Computed values

According to HSE06, BaPt₂Cd (R3̄m) has an elastic constant C13 of 15.57 GPa, an elastic constant C33 of 89.53 GPa, an elastic constant C44 of 10.68 GPa, a Poisson's ratio (Hill average) of 0.310, a longitudinal speed of sound in a polycrystal of 3.003 km/s and a transverse speed of sound in a polycrystal of 1.576 km/s.
At the PBEsol level, niobium trialuminide (P4/mmm) shows an elastic constant C13 of 46.98 GPa, an elastic constant C33 of 204.8 GPa, an elastic constant C44 of 35.07 GPa, a Poisson's ratio (Hill average) of 0.346, a longitudinal speed of sound in a polycrystal of 6.038 km/s and a transverse speed of sound in a polycrystal of 2.927 km/s.